First-principles data

Within r2SCAN, Y₃Mg₃NiPt₂ in P6̄2m, #189 is found to have a CIELAB lightness L* of 82, a CIELAB a* of -5, a CIELAB b* of 4 and a chroma C* of 6.

SrNbO3 in I4/mcm was studied in r2SCAN, where its CIELAB lightness L* equals 60, its CIELAB a* equals 50, its CIELAB b* equals 66 and its chroma C* equals 83.

Within r2SCAN, Ba₂Sr₃Al₅Sn in P6̄m2, #187 is found to have a CIELAB lightness L* of 78, a CIELAB a* of -3, a CIELAB b* of 6 and a chroma C* of 7.

Within r2SCAN, Ti4MnAl3 in P4/mmm is found to have a CIELAB lightness L* of 78, a CIELAB a* of 0.00, a CIELAB b* of 0.00 and a chroma C* of 0.00.

Within r2SCAN, CuAg₉ in Cmmm, #65 is found to have a CIELAB lightness L* of 97, a CIELAB a* of 0.00, a CIELAB b* of 11 and a chroma C* of 11.

Within r2SCAN, Zr₅Ga₂Bi in I4/mcm, #140 is found to have a CIELAB lightness L* of 71, a CIELAB a* of 2, a CIELAB b* of 1 and a chroma C* of 2.

HfCuAu in P4/mmm, #123 was studied in r2SCAN, where its CIELAB lightness L* equals 76, its CIELAB a* equals 0.00, its CIELAB b* equals 2 and its chroma C* equals 2.

YRu₂Al₂B in P4/mmm, #123 was studied in r2SCAN, where its CIELAB lightness L* equals 68, its CIELAB a* equals 4, its CIELAB b* equals 3 and its chroma C* equals 5.